Calculated properties

DFT-LDA run on Sb3GaS3Se3 (#146) finished: minimum optical phonon frequency ω_min at the Γ point (imaginary modes negative) = 35.12 cm-1
PET-OMAD-S (machine-learned potential) run on SrY2S4 (#10) finished: atomic volume = 26.2 A^3/atom